1. intermetallic PtCd₂Ga (P6₃/mmc): r2SCAN average interband contribution to Im(ε) in the 800–2500 nm range 12
2. intermetallic Sr₅Al₂Sn₅ (C2/m): r2SCAN average interband contribution to Im(ε) in the 800–2500 nm range 20
3. intermetallic CoPd₃Pt₄ (I4/mmm): r2SCAN average interband contribution to Im(ε) in the 800–2500 nm range 63
4. lanthanum bismuth nitride (La₃BiN) (Pm3̄m): r²SCAN+rVV10 average interband contribution to Im(ε) in the 800–2500 nm range 20
5. Rh2AuZn3 (P4/mmm): r2SCAN average interband contribution to Im(ε) in the 800–2500 nm range 35
6. ordered YGa₀.₅Al₁.₅ (Pmm2): r2SCAN average interband contribution to Im(ε) in the 800–2500 nm range 22
7. rutile RuO₂: r2SCAN average interband contribution to Im(ε) in the 800–2500 nm range 19
8. intermetallic CaPd₈Ga₄ (I4/mmm): r2SCAN average interband contribution to Im(ε) in the 800–2500 nm range 44